Computed values

AgBrO₂Sr₂ (space group R3̄m, #166) was studied in DFT-PBEsol, where its formation energy from the elements equals -2.05 eV atom⁻¹.
Ca₂Si₄YZn₄ (space group Immm, #71) was studied in DFT-r2SCAN, where its stiffness matrix element C44 equals 64.0 GPa, its stiffness matrix element C55 equals 54.7 GPa and its stiffness matrix element C66 equals 47.6 GPa.